D019 ZrNi3 (P63/mmc) was studied in r2SCAN, where its high-frequency edge of the phonon DOS equals 264 cm-1, its mean phonon frequency equals 191 cm-1, its Debye characteristic temperature from the first moment of the phonon spectrum equals 366 K, its width of the widest forbidden frequency range between phonon bands equals 0 cm-1, its ZPE equals 35.5 meV per atom and its specific heat at constant volume at 298 K equals 0.347 J g⁻¹ K⁻¹.